Computed values

| compound | space group | functional | remark | result |
|---|---|---|---|---|
| HfTi3N4 | R-3m | PET-MAD-S 1.6 (machine-learned potential) | - | cell volume (hexagonal axes) 241.9 Å³; number of formula units Z 3 |
| FePtNi$_2$ | No. 25 | DFT (PBEsol) | - | unit cell volume 143.7 Å³; number of atoms in the cell 12 |
| TlCo$_2$SnCl$_8$ | No. 148 | r2SCAN+U+rVV10 | - | unit cell volume (hexagonal axes) 917.6 Å³; number of atoms in the cell 36 |
| CHBNF3 | Pnma | HSE06+D3 | - | volume of the conventional unit cell (28 atoms) 348.9 Å³; volume per atom 12.46 Å³ |
| Eu$_2$FeP$_2$ | No. 72 | r2SCAN meta-GGA | - | unit cell volume 453.0 Å³; number of atoms in the cell 20 |
| Ba$_2$ZnAs$_2$ | No. 72 | PET-MAD-S 1.6+D3(BJ) (machine-learned potential) | - | unit-cell volume (Z = 4) 597.1 Å³; volume per atom 29.85 Å³ |
| Ca$_2$PtGaO$_6$ | No. 148 | HSE06 hybrid DFT | - | unit cell volume (hexagonal axes) 337.0 Å³; number of atoms in the cell 30 |
| Bi | No. 62 | PET-OMAD-S (machine-learned potential) | doubtful | unit cell volume 133.3 Å³; number of atoms in the cell 4; volume per atom 33.33 Å³ |
| Y$_6$N$_5$ | No. 12 | r2SCAN+rVV10 | - | conventional cell volume (Z = 2) 354.6 Å³ |
| zinc-blende CdSe | No. 216 | Stillinger-Weber (force field) | - | conventional cell volume (Z = 4) 221.4 Å³ |
| Mg$_3$WNi$_{12}$ | No. 123 | DFT (PBEsol) | - | volume of the conventional unit cell 185.3 Å³; number of formula units Z 1 |
| BiIrCl$_6$ | No. 5 | r2SCAN+rVV10 | - | volume of the unit cell (Z = 2) 424.6 Å³ |
| AgCoP | No. 216 | r2SCAN meta-GGA | - | unit-cell volume 183.2 Å³; number of atoms in the cell 12; volume per atom 15.27 Å³ |
| Ti3MoN4 | I-43m | r2SCAN meta-GGA | - | volume of the conventional unit cell (Z = 8) 617.6 Å³; volume per atom 9.650 Å³ |
| CaO3 | Aea2 | SevenNet-0+D3(BJ) (machine-learned potential) | - | conventional cell volume 200.6 Å³; number of atoms in the cell 16; volume per atom 12.54 Å³ |
| SiGe | No. 194 | GFN1-xTB (tight binding) | - | volume of the conventional unit cell (4 atoms) 74.34 Å³ |
| Sc$_2$WN$_4$ | No. 187 | r2SCAN meta-GGA | - | conventional cell volume (Z = 1) 74.83 Å³ |
| WReS2Se2 | R3m | PBE+D3(BJ) | - | unit cell volume (hexagonal axes) 332.1 Å³; number of atoms in the cell 18 |
| Y$_2$MgNSe$_2$F | No. 11 | r2SCAN+rVV10 | - | unit cell volume (14 atoms) 266.1 Å³ |
| C$_3$H$_5$N$_9$ | No. 2 | r2SCAN+D3(BJ) | - | cell volume 325.7 Å³; number of formula units Z 2; volume per atom 9.579 Å³ |
| MnCd2Zn5O8 | P3m1 | SevenNet-0 (machine-learned potential) | - | unit-cell volume 219.3 Å³; number of formula units Z 1 |
| Cu3Au-type Pt$_3$Pb | - | PET-OMat-S (machine-learned potential) | - | volume of the conventional unit cell 70.34 Å³; number of formula units Z 1; volume per atom 17.58 Å³ |
| SrF2 | Pnma | DFT (PBE) | - | unit-cell volume (Z = 4) 181.7 Å³ |
| cubic diamond (C) | - | r2SCAN meta-GGA | - | cell volume (8 atoms) 45.13 Å³ |